DFT results

## trigonal MgAs2O6 [P-31m, no. 162]
DFT (LDA) results
cell volume V: 90.02 Å³
number of atoms in the cell: 9
volume per atom: 10.00 Å³

## Mg5Au [R32]
PET-OMAD-S (machine-learned potential) results
volume of the conventional unit cell (hexagonal axes): 355.1 Å³
number of formula units Z: 3

## tetragonal Ru2NbTi [P4/mmm, no. 123]
AM05 results
volume of the conventional unit cell: 59.08 Å³
number of formula units Z: 1
volume per atom: 14.77 Å³

## tetragonal TiRb2Cl4Br2 [I4/mmm, no. 139]
SCAN0 results
volume of the conventional unit cell: 519.4 Å³
number of atoms in the cell: 18

## orthorhombic InMg2AsN4 [Pmn21, no. 31]
DFT-r2SCAN results
unit-cell volume (Z = 2): 204.4 Å³

## FeGeAl [I4mm]
PET-OMat-S (machine-learned potential) results
cell volume V (Z = 2): 80.27 Å³

## tetragonal HfYSb [I4/mmm, no. 139]
DFT-r2SCAN results
cell volume: 300.0 Å³
number of atoms in the cell: 12

## tetragonal TiLaO2Se [P4/mmm, no. 123]
SevenNet-l3i5 (machine-learned potential) results
conventional cell volume: 81.49 Å³
number of atoms in the cell: 5

## NiCo2O4 [Imma]
DFT-r2SCAN results
cell volume (Z = 4): 258.2 Å³

## rhombohedral InScO3 [R3c, no. 161]
DFT-r2SCAN results
unit cell volume (hexagonal axes): 366.9 Å³
number of formula units Z: 6

## triclinic MoTi5Mg4O16 [P1, no. 1]
DFT-r2SCAN results
cell volume: 287.3 Å³
number of formula units Z: 1

## tetragonal Mg3SrSiN4 [I41/a, no. 88]
PBE0 results
conventional cell volume: 1788 Å³
number of formula units Z: 16

## orthorhombic La3Si [Cmcm, no. 63]
DFT-r2SCAN results
cell volume: 507.8 Å³
number of formula units Z: 4
volume per atom: 31.74 Å³

## cubic Sn2Sr6NF [Fm-3m, no. 225]
r²SCAN+rVV10 results
cell volume: 1119 Å³
number of formula units Z: 4

## cubic BP
GFN1-xTB (tight binding) results
unit cell volume (8 atoms): 95.74 Å³

## orthorhombic CuRh2Pt [Cmmm, no. 65]
PET-MAD-S 1.6 (machine-learned potential) results
unit-cell volume: 109.9 Å³
number of atoms in the cell: 8
volume per atom: 13.74 Å³